Calculated properties

DFT (r2SCAN) run on Ta₄Nb₂C₃ [P3m1, trigonal] finished: crystallographic density Dx = 12.54 g/cm3, mean nearest-neighbor separation = 2.190 angstrom, unit-cell edge length a = 3.118 angstrom, c-axis length = 14.87 angstrom, average distance from the Nb site to its 3 nearest neighbors = 2.201 angstrom
r2SCAN+rVV10 run on amorphous silicon zirconium aluminum oxynitride (Zr/(Si+Zr+Al) = 0.25, Al/(Si+Zr+Al) = 0.21, N/(N+O) = 0.51) (remark: a learned potential made the glass) finished: mass density ρm = 3.62 g/cm3
DFT (r2SCAN) run on alpha-cesium perrhenate finished: crystallographic density Dx = 4.94 g/cm3; vs experimental value: CsReO4 (orthorhombic H0_4, Pnma): density 4.99 g/cm³
DFT (r2SCAN) run on CaNiAl₄ [Cmcm, orthorhombic] finished: crystallographic density Dx = 3.28 g/cm3, E_coh per atom = 3.95 eV atom⁻¹, density of states at the Fermi energy = 0.299 per eV per atom
DFT (r2SCAN) run on SiSeS [C2/m] finished: crystallographic density Dx = 2.68 g/cm3, formation energy with respect to competing phases = 6 meV per atom, E_coh per atom = 4.01 eV atom⁻¹; vs experimental value: SiSeS (phase not stated): density 2.67 g/cm³ (orthorhombic, shock-synthesised, X-ray density)
r2SCAN+rVV10 run on AlTiS₃ [C2/m, monoclinic] finished: crystallographic density Dx = 3.14 g/cm3, formation energy with respect to competing phases = 21 meV per atom, E_coh per atom = 5.02 eV atom⁻¹, density of states at the Fermi energy = 0.07 per eV per atom
r2SCAN+rVV10 run on amorphous Ta₀.₅₆W₀.₂₅Ge₀.₁₉O₂.₅₃ (remark: a learned potential made the glass) finished: dens. = 6.371 g/cm3, Young modulus = 67.540 GPa, avg. CN of cations = 5.282, bond length averaged over all bonds = 1.896 angstrom, per-atom formation energy = -2.584 eV atom⁻¹
r2SCAN+rVV10 run on amorphous Ba₀.₃₁Si₀.₃Al₀.₂₆Mg₀.₁₃O₁.₄₃ (remark: a learned potential made the glass) finished: dens. = 3.786 g/cm3, Young modulus = 65.284 GPa, avg. CN of cations = 5.090, bond length averaged over all bonds = 2.217 angstrom, per-atom formation energy = -3.169 eV atom⁻¹
r2SCAN+rVV10 run on BaZnInBi₂ [C2/m, monoclinic] (remark: elastically unstable) finished: crystallographic density Dx = 7.39 g/cm3
DFT (r2SCAN) run on MgCuAs [I4̄c2, tetragonal] finished: crystallographic density Dx = 5.44 g/cm3, formation energy with respect to competing phases = 31 meV per atom, E_coh per atom = 3.24 eV atom⁻¹
r2SCAN+rVV10 run on BeSb₂ [C2/c, monoclinic] finished: crystallographic density Dx = 5.41 g/cm3, E_coh per atom = 3.15 eV atom⁻¹
DFT (r2SCAN) run on Zr₂(CN₂)N₂ [P2₁/c, monoclinic] finished: crystallographic density Dx = 5.06 g/cm3, formation energy with respect to competing phases = 91 meV per atom, E_coh per atom = 6.64 eV atom⁻¹